First-principles data

Compound  Space group  System  Theory  Remark  Result
orthorhombic BaCu$_2$Si  Pmmn, #59  lattice parameters set to BaNi$_2$Si values  BLYP  -  density of states within about 0.2 eV of the Fermi energy 0.398 states/eV per atom
triclinic Ba$_3$Si$_2$B$_6$O$_{16}$  P$\bar{1}$, #2  -  r2SCAN  -  E$_{form}$ -2.97 eV per atom
tetragonal Hf$_2$CrAl  P4/mmm, #123  -  r2SCAN  -  product of resistivity and electron mean free path along the least favourable axis 24.5 ×10⁻¹⁶ Ω m²; charge-current spin polarization P$_j$ -23 %
Ge$_{14}$Se$_{65}$S$_{21}$ glass (at.%)  -  -  r2SCAN with HSE06's shift  a learned potential made the glass; this method failed a lab check: Tauc gap, between like materials  computed Tauc gap 1.800 eV
Sc3Co4P4  Immm  -  r2SCAN  -  NN Co–P separation 2.24 Å; NN Sc–P separation 2.63 Å
trigonal GeBi$_4$STe$_6$  P$\bar{3}$m1, #164  -  r2SCAN+rVV10  -  volume 32.1 Å^3/atom
rhombohedral LaNiAl$_4$Ge$_2$  R$\bar{3}$m, #166  -  r2SCAN  -  mean ε2 over 800–2500 nm (interband only, no Drude term) 21
orthorhombic PbGdCuSe$_3$  Cmcm, #63  -  r2SCAN+rVV10  -  magnetic moment 0.00 μB/atom
rhombohedral LaPaO$_4$  R$\bar{3}$m, #166  -  r2SCAN  -  bulk elastic modulus 188 GPa
monoclinic CoAu$_3$Cu$_2$Sn$_6$ (100)  C2/m, #12  d$_{slab}$ = 19.4 Å  HISS  doubtful: it includes the strain energy of another functional's geometry  surface formation energy 0.94 J/m2
tetragonal MgZnSn$_2$As$_4$  I$\bar{4}$, #82  at T = 600 K  r2SCAN+rVV10  -  100 × F$_{cubic}$/F$_{harmonic}$ at classical thermal displacements 26; percent 4-phonon contribution to τ⁻¹ of heat-carrying phonons 20; percentage of κ$_{lat}$ carried by phonon coherences 2
tetragonal BaFeAgP  P4/nmm, #129  -  r2SCAN  -  number of 3p electrons per phosphorus atom in filled states 4.3; centroid of the occupied P 3p PDOS (E$_F$ = 0) -3.92 eV
YP5  P21/m  -  r2SCAN+SOC  -  spin-splitting energy ΔE (VB) 0.00 meV; k-linear spin-splitting coefficient of the valence band 0.00 eV Å; spin splitting of the conduction band 0.00 meV; CB spin-splitting coefficient α 0.00 eV Å
monoclinic C$_9$H$_9$BrO$_3$  P2$_1$, #4  -  r2SCAN+rVV10  -  energy separation between the two highest valence bands 0.00 eV
C2/m NbAs2(10-1) on I-42m Cu2CdGeSe4(103)  -  -  r2SCAN+rVV10 with HSE06 band edges  this method failed a lab check: a barrier's change between two metals on one substrate  Schottky barrier to the conduction band 0.367 eV; Schottky barrier to the valence band 0.461 eV
monoclinic La$_6$C$_2$NF$_3$  C2/m, #12  -  r2SCAN  -  stiffness coefficient c$_{11}$ 157 GPa; stiffness coefficient c$_{12}$ 54.1 GPa; stiffness coefficient c$_{13}$ 60.2 GPa; stiffness coefficient c$_{22}$ 155 GPa; stiffness coefficient c$_{23}$ 58.9 GPa; stiffness coefficient c$_{33}$ 102 GPa
orthorhombic Ba$_2$Ag$_2$Au  Amm2, #38  -  r2SCAN  -  DOS(E$_F$) (with SOC) 0.53 per eV per atom
triclinic IBr$_3$  P$\bar{1}$, #2  lattice parameters set to ICl$_3$ values  r2SCAN+D3(BJ)  -  computed energy gap 1.09 eV
SmTiO3  Pnma  -  HSE06  -  electronic dielectric constant 4.92; n 2.22; n$_{max}$ − n$_{min}$ 0.055; below-bandgap Fresnel reflectance 0.143; electronic dipole polarizability 8.15 Å³ per formula unit
hexagonal HoCuPb  P6$_3$/mmc, #194  -  r2SCAN  -  spectral reflectance R(λ) at 450 nm 41 %; spectral reflectance R(λ) at 550 nm 47 %; spectral reflectance R(λ) at 633 nm 60 %; spectral reflectance R(λ) at 650 nm 62 %
orthorhombic Ag$_2$SnSe$_3$ (010)  Fdd2, #43  d$_{slab}$ = 6.4 Å  r2SCAN  -  conduction band minimum below the vacuum level 5.12 eV
TlCuFeF6  C2  -  r2SCAN+U  -  NN Fe–F separation 1.89 Å; NN Cu–F separation 1.92 Å; NN Tl–F separation 2.72 Å
antimony telluride monolayer supported on Ti$_2$CCl$_2$  -  -  r2SCAN+rVV10  -  W$_{ad}$ (unrelaxed) 0.230 J/m2; interface distance d 3.57 Å; WF of the contact 4.65 eV; change in vacuum level upon adsorption of the 2D material 0.0421 eV
CdZrO3  R-3  -  MACE-MPA-0 (machine-learned potential)  without LO-TO splitting  maximum zone-center phonon frequency (no LO-TO splitting) 595 cm-1